DFT results

* Cu2ZnSnS4 in I-42m, S-site F (F_S), in the growth environment that most promotes this defect: r2SCAN with HSE06 band edges formation energy in the +1 charge state with the Fermi level at the valence band maximum 0.68 eV, formation energy in the -1 charge state with the Fermi level at the valence band maximum 2.24 eV, formation energy in the -2 charge state with the Fermi level at the valence band maximum 4.23 eV
* baddeleyite (ZrO2), defect pair of O-site N and Zr-site Ta (N_O–Ta_Zr): DFT (r2SCAN) (+3/+5) thermodynamic transition level above the valence band edge 0.41 eV, (0/+3) thermodynamic transition level above the valence band edge 0.82 eV, acceptor ionization energy (-1/0) 4.19 eV
* Li2O in Fm-3m: DFT (r2SCAN) electron polaron coupling constant α 1.98, e⁻ polaron binding energy 185 meV, effective mass of the electron polaron 0.77 m_e, αh 4.24, binding energy E_pol of a hole polaron 410 meV, m* (hole polaron) 8.1 m_e
* V4Au2CN in P-3m1: DFT-PBEsol electron-phonon resistivity at 300 K 20.2 micro-ohm cm
* Ti2WAl2 in C2/m, -1.2% equibiaxial strain in (001): DFT (r2SCAN) cell volume per atom 15.7 Å³ per atom
* SrMg3Pd in P21/m: DFT (r2SCAN) Sr 4d projected DOS at the Fermi level (states/eV per Sr atom) 0.70, Pd 4d projected DOS at the Fermi level (states/eV per Pd atom) 0.11
* NdMg12 in I4/mmm: DFT (r2SCAN) shear modulus 32 GPa, E-modulus 75 GPa
* Rb3CeU2S6 in C2/m: r2SCAN+rVV10 electron density-of-states effective mass 0.64 m_e, effective density of states in the conduction band at room temperature 1.3e+19 cm⁻³, energy difference from the first conduction band to the next with the same spin 0.36 eV, separation between Ec↑ and Ec↓ 0.37 eV, hole effective mass mp* 2.7 m_e, valence band DOS mass 5.6 m_e
* Sc3I7Br in P3m1: r2SCAN+rVV10 scandium electric field gradient (Vzz) 1.55 ×10²¹ V/m², η of the EFG at Sc 0.17, magnitude of the Sc quadrupole coupling constant 8.24 MHz, highest nuclear quadrupole resonance frequency of scandium 1.76 MHz, bromine electric field gradient (Vzz) -3.19 ×10²¹ V/m², η of the EFG at Br 0.00
* CuAsS2 in Pnma: r2SCAN+rVV10 (remark: without LO-TO splitting) ω_max(Γ) 377 1/cm
* Ti6AuZn5 in Cmmm: DFT (r2SCAN) avg. Bader charge (Ti) 1.06 e, avg. Bader charge (Au) -1.83 e, avg. Bader charge (Zn) -0.90 e
* CsLi2BiBr6 in R-3: DFT (r2SCAN) static k value 9.4